Formula, Space group, Case, Theory, Remark, Result
Ti3MoMn6Al2, P3m1, "double counting: fixed, bands: pbesol, kelvin: 600", PBEsol+DMFT at 600 K with a fixed double counting, -, "proportion of states on the magnetic ions at the poorer edge of the DMFT band gap, defined as 0 if the gap is absent or set by a broad band 0.00 %"
tetragonal Mn2Ga5, "P4/mbm, tetragonal", -, r2SCAN+DMFT at 600 K with a fixed double counting, -, "proportion of states on the magnetic ions at the poorer edge of the DMFT band gap, defined as 0 if the gap is absent or set by a broad band 0.00 %; average long-lived magnetic moment of the Mn atoms from DMFT 2.19 Bohr magnetons"
Li2Sr2Nb3O10, I4/mmm, "u: 3.1, j: 0.0, double counting: following, bands: pbesol, kelvin: 600", PBEsol+DMFT at 600 K with U = 3.1 eV and J = 0 eV, -, "proportion of states on the magnetic ions at the poorer edge of the DMFT band gap, defined as 0 if the gap is absent or set by a broad band 0.00 %"
orthorhombic LiTi(CN2)2, "Pbcn, orthorhombic", "double counting: fixed, bands: r2scan, kelvin: 600", r2SCAN+DMFT at 600 K with a fixed double counting, -, "proportion of states on the magnetic ions at the poorer edge of the DMFT band gap, defined as 0 if the gap is absent or set by a broad band 0.00 %"
tetragonal TiAg4, "I4/m, tetragonal", "double counting: fixed, bands: pbesol, kelvin: 600", PBEsol+DMFT at 600 K with a fixed double counting, -, "proportion of states on the magnetic ions at the poorer edge of the DMFT band gap, defined as 0 if the gap is absent or set by a broad band 0.00 %"
Cr3TeSe2, Cmcm, "double counting: following, bands: pbesol, kelvin: 600", PBEsol+DMFT at 600 K, -, "proportion of states on the magnetic ions at the poorer edge of the DMFT band gap, defined as 0 if the gap is absent or set by a broad band 0.00 %"
Sm2PtGe2, C2/m, -, PBEsol+DMFT at 600 K with a fixed double counting, 4f levels left out, "proportion of states on the magnetic ions at the poorer edge of the DMFT band gap, defined as 0 if the gap is absent or set by a broad band 0.00 %"
trigonal Ti3NbIn2N2, "P3m1, trigonal", "double counting: fixed, bands: r2scan, kelvin: 600", r2SCAN+DMFT at 600 K with a fixed double counting, -, "proportion of states on the magnetic ions at the poorer edge of the DMFT band gap, defined as 0 if the gap is absent or set by a broad band 0.00 %"
Ti3FeC4, Cmmm, "double counting: fixed, bands: pbesol, kelvin: 600", PBEsol+DMFT at 600 K with a fixed double counting, -, "proportion of states on the magnetic ions at the poorer edge of the DMFT band gap, defined as 0 if the gap is absent or set by a broad band 0.00 %"
orthorhombic HfMnAl, "Imma, orthorhombic", "j: 0.65, double counting: fixed, bands: r2scan, kelvin: 600", r2SCAN+DMFT at 600 K with J = 0.65 eV and a fixed double counting, -, "proportion of states on the magnetic ions at the poorer edge of the DMFT band gap, defined as 0 if the gap is absent or set by a broad band 0.00 %"
orthorhombic ScFe6Ga6, "Immm, orthorhombic", "u: 6.6, j: 0.7, double counting: fixed, bands: pbesol, kelvin: 600", "PBEsol+DMFT at 600 K with U = 6.6 eV, J = 0.7 eV and a fixed double counting", -, "proportion of states on the magnetic ions at the poorer edge of the DMFT band gap, defined as 0 if the gap is absent or set by a broad band 0.00 %"
orthorhombic Ta5NiRu6, "Immm, orthorhombic", -, PBEsol+DMFT at 600 K with a fixed double counting, -, "proportion of states on the magnetic ions at the poorer edge of the DMFT band gap, defined as 0 if the gap is absent or set by a broad band 0.00 %"
tetragonal Co2PdIn2, "I4/mmm, tetragonal", "double counting: fixed, bands: r2scan, kelvin: 600", r2SCAN+DMFT at 600 K with a fixed double counting, -, "proportion of states on the magnetic ions at the poorer edge of the DMFT band gap, defined as 0 if the gap is absent or set by a broad band 0.00 %"
orthorhombic Li2CoN, "Immm, orthorhombic", "double counting: fixed, bands: r2scan, kelvin: 600", r2SCAN+DMFT at 600 K with a fixed double counting, -, "proportion of states on the magnetic ions at the poorer edge of the DMFT band gap, defined as 0 if the gap is absent or set by a broad band 0.00 %"
Ti8Co2CuC8, Cmme, -, PBEsol+DMFT at 600 K with a fixed double counting, -, "proportion of states on the magnetic ions at the poorer edge of the DMFT band gap, defined as 0 if the gap is absent or set by a broad band 0.00 %"
hexagonal VO, "P63/mmc, hexagonal", "double counting: following, kelvin: 600", r2SCAN+DMFT at 600 K, -, "proportion of states on the magnetic ions at the poorer edge of the DMFT band gap, defined as 0 if the gap is absent or set by a broad band 93 %"
Cr2Ge, P-3m1, "u: 5.4, j: 0.5, double counting: fixed, kelvin: 600", "PBEsol+DMFT at 600 K with U = 5.4 eV, J = 0.5 eV and a fixed double counting", -, "proportion of states on the magnetic ions at the poorer edge of the DMFT band gap, defined as 0 if the gap is absent or set by a broad band 0.00 %"
L12-ordered CoPt3, -, "j: 0.44, double counting: fixed, bands: pbesol, kelvin: 600", PBEsol+DMFT at 600 K with J = 0.44 eV and a fixed double counting, -, "proportion of states on the magnetic ions at the poorer edge of the DMFT band gap, defined as 0 if the gap is absent or set by a broad band 0.00 %"
Mn2Ga3, P4/m, -, PBEsol+DMFT at 600 K with a fixed double counting, -, "proportion of states on the magnetic ions at the poorer edge of the DMFT band gap, defined as 0 if the gap is absent or set by a broad band 0.00 %"
rutile-type FeO2, -, "double counting: fixed, bands: pbesol, kelvin: 600", PBEsol+DMFT at 600 K with a fixed double counting, -, "proportion of states on the magnetic ions at the poorer edge of the DMFT band gap, defined as 0 if the gap is absent or set by a broad band 0.00 %; average long-lived magnetic moment of the Fe atoms from DMFT 2.85 Bohr magnetons"
hexagonal HfMn2, "P63/mmc, hexagonal", -, PBEsol+DMFT at 600 K with a fixed double counting, -, "proportion of states on the magnetic ions at the poorer edge of the DMFT band gap, defined as 0 if the gap is absent or set by a broad band 0.00 %; average long-lived magnetic moment of the Mn atoms from DMFT 1.41 Bohr magnetons"
Mn5Si3C, P63/mcm, "u: 8.5, j: 0.99, double counting: fixed, bands: r2scan, kelvin: 780", "r2SCAN+DMFT at 780 K with U = 8.5 eV, J = 0.99 eV and a fixed double counting", -, "proportion of states on the magnetic ions at the poorer edge of the DMFT band gap, defined as 0 if the gap is absent or set by a broad band 0.00 %"
Zn3MnFe8O16, P-4m2, -, PBEsol+DMFT at 600 K, -, "proportion of states on the magnetic ions at the poorer edge of the DMFT band gap, defined as 0 if the gap is absent or set by a broad band 44 %"
orthorhombic VMo2N4, "Pnnm, orthorhombic", "double counting: following, bands: r2scan, kelvin: 600", r2SCAN+DMFT at 600 K, -, "proportion of states on the magnetic ions at the poorer edge of the DMFT band gap, defined as 0 if the gap is absent or set by a broad band 0.00 %"
orthorhombic NbFeSi, "Pnma, orthorhombic", -, PBEsol+DMFT at 600 K with a fixed double counting, -, "proportion of states on the magnetic ions at the poorer edge of the DMFT band gap, defined as 0 if the gap is absent or set by a broad band 0.00 %"
orthorhombic VNiSi, "Pnma, orthorhombic", -, PBEsol+DMFT at 600 K with a fixed double counting, -, "proportion of states on the magnetic ions at the poorer edge of the DMFT band gap, defined as 0 if the gap is absent or set by a broad band 0.00 %"
hexagonal TiNb4S8, "P63/mmc, hexagonal", "double counting: fixed, bands: pbesol, kelvin: 600", PBEsol+DMFT at 600 K with a fixed double counting, -, "proportion of states on the magnetic ions at the poorer edge of the DMFT band gap, defined as 0 if the gap is absent or set by a broad band 0.00 %"
trigonal Fe7Si2, "P-3m1, trigonal", "u: 6.2, double counting: fixed, bands: pbesol, kelvin: 600", PBEsol+DMFT at 600 K with U = 6.2 eV and a fixed double counting, -, "proportion of states on the magnetic ions at the poorer edge of the DMFT band gap, defined as 0 if the gap is absent or set by a broad band 0.00 %"
tetragonal Ba3Ru2O7, "I4/mmm, tetragonal", -, r2SCAN+DMFT at 600 K, -, "proportion of states on the magnetic ions at the poorer edge of the DMFT band gap, defined as 0 if the gap is absent or set by a broad band 0.00 %"
GdFe5Al4, Pmmm, "double counting: fixed, bands: r2scan, kelvin: 600", r2SCAN+DMFT at 600 K with a fixed double counting, -, "proportion of states on the magnetic ions at the poorer edge of the DMFT band gap, defined as 0 if the gap is absent or set by a broad band 0.00 %"
LuCoC, P42/mmc, "double counting: fixed, bands: pbesol, kelvin: 600", PBEsol+DMFT at 600 K with a fixed double counting, -, "proportion of states on the magnetic ions at the poorer edge of the DMFT band gap, defined as 0 if the gap is absent or set by a broad band 0.00 %"
tetragonal tungsten bronze Ba3Ta5O15, -, -, PBEsol+DMFT at 600 K, -, "proportion of states on the magnetic ions at the poorer edge of the DMFT band gap, defined as 0 if the gap is absent or set by a broad band 0.00 %"